Simulation summary

At the DFT-LDA level, ZrSnSe4 (P2/m) shows a volume of the unit cell of 147.6 Å³ and a number of formula units Z of 1.

According to r²SCAN+rVV10, SrTi3O6 (P4/mmm) has a unit cell volume (Z = 1) of 114.3 Å³.

At the r²SCAN+rVV10 level, Ag2MgSnTe4 (I-42m) shows a unit cell volume (16 atoms) of 529.0 Å³.

At the DFT (PBEsol) level, Sc3Co (P63/mmc) shows a cell volume of 147.8 Å³, a number of formula units Z of 2 and a volume per atom of 18.47 Å³.

At the r2SCAN meta-GGA level, Ti4WPd3 (P4/mmm) shows a unit-cell volume (Z = 1) of 126.5 Å³ and a volume per atom of 15.81 Å³.

At the PET-OMat-S (machine-learned potential) level, MoW2 (Immm) shows a unit cell volume of 98.45 Å³ and a number of atoms in the cell of 6.

At the r2SCAN meta-GGA level, PdSn3P4 (Pc) shows a cell volume V (Z = 2) of 389.2 Å³.

According to HSE06 hybrid DFT, Li2TaBiO6 (R3) has a unit cell volume (hexagonal axes) of 327.3 Å³ and a number of formula units Z of 3.

According to r²SCAN+rVV10, CuAu-ordered InAlAs2 (P-4m2) has a volume of the conventional unit cell (4 atoms) of 100.9 Å³ and a volume per atom of 25.22 Å³.

According to DFT (PBEsol), In2Te (P4/nmm) has a unit cell volume of 171.1 Å³ and a number of formula units Z of 2.

According to r2SCAN meta-GGA, SrNiSn (C2/m) has a unit cell volume of 302.0 Å³ and a number of formula units Z of 4.

According to r²SCAN+rVV10, Ag4CoS3 (Pca21) has a conventional cell volume of 1163 Å³ and a number of formula units Z of 8.

At the HSE06 hybrid DFT level, SrHfP2 (R-3m) shows a unit-cell volume (hexagonal axes) of 272.0 Å³ and a number of atoms in the cell of 12.

At the r2SCAN meta-GGA level, BaCdZnO3 (Imm2) shows a cell volume V of 177.0 Å³ and a number of formula units Z of 2.

At the r2SCAN meta-GGA level, RbGeClF3 (Cm) shows a volume of the unit cell (Z = 4) of 491.8 Å³ and a volume per atom of 20.49 Å³.

According to r²SCANh, lead zirconate (Amm2) has a cell volume V (Z = 2) of 145.8 Å³ and a volume per atom of 14.58 Å³.

According to DFT (PBE), NaCl-type tin selenide has a unit cell volume of 222.6 Å³ and a number of atoms in the cell of 8.

According to r²SCAN+U, sodium cuprate(III) (Pmmn) has a volume of the unit cell (Z = 6) of 268.1 Å³ and a volume per atom of 11.17 Å³.

At the r2SCAN meta-GGA level, Ti5Ge3 (P63/mcm) shows a unit-cell volume of 256.3 Å³ and a number of formula units Z of 2.

At the DFT (PBE) level, AgCrS2 (R3m) shows a cell volume V (hexagonal axes) of 222.2 Å³, a number of formula units Z of 3 and a volume per atom of 18.52 Å³.

According to r2SCAN meta-GGA, zircon-type tantalum borate has a unit cell volume (24 atoms) of 212.4 Å³ and a volume per atom of 8.850 Å³.

According to r2SCAN meta-GGA, CuRhSe4 (P21/c) has a unit cell volume (12 atoms) of 225.8 Å³ and a volume per atom of 18.82 Å³.

At the r2SCAN meta-GGA level, TiBi2ScO6 (R3) shows a unit cell volume (hexagonal axes) of 387.0 Å³ and a number of formula units Z of 3.

At the DFT (PBEsol) level, HfTiNi2Si2 (R3m) shows a cell volume (hexagonal axes, 18 atoms) of 267.3 Å³.